DFT results

PBEsol+DMFT run on Ti-Ta compound Ti2Ta3 (C2/m) finished: Sommerfeld coefficient = 21.225 mJ/(mol K²)